DFT results

formula, space group, theory, remark, result
Zn2In2Se5, C2, r²SCAN+rVV10, -, volume of the unit cell 930.2 Å³; number of formula units Z 4; volume per atom 25.84 Å³
hexagonal Sc3RuCoAl3Ga, P-6, MACE-MPA-0 (machine-learned potential), -, volume of the unit cell (Z = 1) 149.5 Å³; volume per atom 16.61 Å³
tetragonal CaIn4Pb4, I4/mmm, DFT-r2SCAN, -, volume of the unit cell 522.0 Å³; number of formula units Z 2
tetragonal Ti2CTe2, I4/mmm, DFT (LDA), -, volume of the unit cell (Z = 2) 210.6 Å³
triclinic Rb4B4Se5S7, P1, DFT-PBEsol, -, volume of the unit cell 482.8 Å³; number of formula units Z 1
cubic Ba2TiTaO6, Fm-3m, DFT-r2SCAN, -, volume of the unit cell (Z = 4) 532.0 Å³; volume per atom 13.30 Å³
orthorhombic Li4La3Pt4, Immm, DFT-r2SCAN, -, volume of the unit cell 447.7 Å³; number of atoms in the cell 22
triclinic PdGaF7, P-1, r²SCAN+rVV10, -, volume of the unit cell 209.0 Å³; number of formula units Z 2; volume per atom 11.61 Å³
Ni2GeSi, Pmm2, MACE-MPA-0 (machine-learned potential), doubtful, volume of the unit cell 148.1 Å³; number of atoms in the cell 12; volume per atom 12.34 Å³
Hf2TiNiSi4, Pm, r²SCAN+rVV10, -, volume of the unit cell 120.7 Å³; number of formula units Z 1
FeSi-type RuGe, -, DFT-PBE, -, volume of the unit cell 117.1 Å³; number of formula units Z 4
InC, P63mc, LAK, -, volume of the unit cell (Z = 2) 70.79 Å³